Compound, Space group, Method, Shear modulus G [GPa], Elastic modulus (E) [GPa], Poisson's ratio ν, ρ [g/cc], Bulk modulus of elasticity [GPa], Universal anisotropy index A^U
nickel manganese selenide NiMnSe4, "P2/m, monoclinic", r²SCAN+rVV10, 21.5, 56.0, 0.30, 6.08, 38.9, 4.2
lanthanum platinum phosphide La3Pt4P2, "C2/m, monoclinic", r²SCAN, 40.2, 109, 0.35, 10.7, 118, 0.33